- Ca(AsF6)F (P-1): DFT-r2SCAN vibrational frequency with the highest IR intensity 655 cm-1, integrated molar absorption coefficient of the strongest IR band 370 km/mol, sum of IR intensities 2162 km/mol, highest polar LO phonon frequency 784 cm-1
- GaSb/CdSe₀.₉₃₇₅Te₀.₀₆₂₅ heterojunction, (110) orientation, at the in-plane lattice constant of ZnTe: HSE06 + spin-orbit coupling (remark: this method failed a lab check: barrier for electrons) conduction band offset (CdSe₀.₉₃₇₅Te₀.₀₆₂₅ relative to GaSb) -0.677 eV
- R-3m PtCoO2(01-12) on P63/mmc Sc2O2S(0001): r2SCAN+rVV10 shortest distance across the interface 1.91 Å, interfacial dipole energy 0.855 eV
- BaCu₂GeS₄ (P3₁21), point defect Al_{Ge}, optimal growth conditions for forming the defect: r2SCAN with HSE06 band edges formation energy in the +1 charge state with the Fermi level at the valence band maximum 1.07 eV, formation energy in the 0 charge state with the Fermi level at the valence band maximum 0.89 eV, formation energy in the -1 charge state with the Fermi level at the valence band maximum 0.99 eV
- HfTiN₂ (R3̄m): DFT-r2SCAN root-mean-square Fermi speed ⟨v_F²⟩^(1/2) 7.12 10⁵ m/s, ωp (E ∥ a) 7.31 eV, plasma energy along the b direction 7.31 eV, unscreened plasma frequency along c 6.27 eV
- SrFe₂C₂ (I4/mmm): r2SCAN + spin-orbit coupling anisotropy constant K 0.50 MJ/m³, magnetocrystalline anisotropy (MCA) 0.10 meV per magnetic atom
- Y₄Ag₂AuGa (R3̄m): DFT-r2SCAN average Bader charge of Y 1.62 e, average Bader charge of Ag -1.41 e, average Bader charge of Au -2.05 e, average Bader charge of Ga -1.61 e
- Al3O3N (Pnma): DFT-r2SCAN mean Al Bader volume 3.4 Å³, mean O Bader volume 12.8 Å³, mean N Bader volume 14.9 Å³
- VFePt₂ (P4/mmm): DFT-r2SCAN interband ε2 at 0.5 eV 56, interband ε2 at 0.75 eV 53, interband ε2 at 1 eV 49, interband ε2 at 1.25 eV 41, interband ε2 at 1.5 eV 37, interband ε2 at 2 eV 36
- In₂Al₂Sb₃As (R3m): MACE-MPA-0 (machine-learned potential) bulk modulus K 46 GPa
- CuRu3O12 (R3c): DFT-HSE06 calculated band-gap energy 0.24 eV
- MgIrZnSi (P6₃mc): DFT-r2SCAN wavelength of the dip in R(λ) 530 nm, reflectance at the dip 45 %
- Y3O2(SeO3)2Cl (Pnma), at 300 K: DFT-r2SCAN lattice heat conductivity 1.7 W/m·K, isotopically pure κph 1.7 W/m·K, κL at 100 nm grain size 1.5 W/m·K, thermal diffusivity of the lattice 0.82 mm²/s, isochoric volumetric heat capacity 2.06 MJ/(m³ K), heat-capacity-weighted relative anharmonic linewidth (% of phonon frequency) 2.3
- Ba₂Ag₃AuIn₄ (P4̄m2): DFT-r2SCAN average Bader charge of Ba 1.30 e, average Bader charge of Ag -0.63 e, average Bader charge of Au -0.98 e, average Bader charge of In 0.06 e
- Se (P3₂21): r2SCAN+rVV10 Se–Se nearest-neighbor distance 2.35 Å
- NaAgSn₂Br₆ (R3): r2SCAN+rVV10 E_form -0.91 eV per atom